{"formula": "TiTaO4", "sg": "I-4m2", "xc": "r2SCAN meta-GGA", "magnetic moment [μB/formula unit]": 0.79}
{"formula": "Bi11Sb", "sg": "P3m1", "xc": "r2SCAN+D4", "magnetic moment [μB/formula unit]": 0.00}
{"formula": "YZnGe", "sg": "P-6m2", "xc": "r2SCAN meta-GGA", "net magnetic moment [μB per formula unit]": 0.00}
{"formula": "Sr2RuSnO6", "sg": "I4/m", "xc": "DFT (PBE)", "remark": "another spin order may be lower", "total spin moment [μB/formula unit]": 2.00}
{"formula": "NaPaO3", "sg": "R3c", "xc": "r2SCAN+rVV10", "total spin moment [μB/formula unit]": 0.00}
{"formula": "L21 Cu2MnIn", "xc": "r2SCAN meta-GGA", "magnetic moment per formula unit [μB]": 4.06}
{"formula": "δ-LiAlO2", "xc": "HSE06 hybrid DFT", "magnetic moment [μB per formula unit]": 0.00}
{"formula": "NbO2Cl", "sg": "P21/m", "xc": "r2SCAN+D4", "magnetic moment [μB per formula unit]": 0.00}